According to HISS+SOC, the (001) surface of PtS2 (Fd-3m) (10.0 Å film) has a surface electron affinity (EA) of 5.1 eV.
According to DFT-r2SCAN, InPt₂Se₃ (P-3m1, #164) has a B0 of 52 GPa.
At the DFT-r2SCAN level, Al₃Co₂Mn (P4/mmm, #123) shows a B0 of 130 GPa.
At the r2SCAN+rVV10 level, URbOS₂ (P2₁/m, #11) shows a size of the spin moment per uranium atom with spin-orbit interaction included of 0.74 Bohr magnetons.